Computed values

Formula	Space group	Functional	Volume by a learned potential, on a structure that it relaxed and DFT didn't [Å³ per atom]	Formation energy by a learned potential, on a structure that it relaxed and DFT didn't [eV per atom]	Energy above rivals by a learned potential, on a structure that it relaxed and DFT didn't [meV per atom]
Sc2FeNi4BeB2	P4/mbm	a learned potential, on a structure that the potential relaxed and DFT didn't	10.89	-0.443	102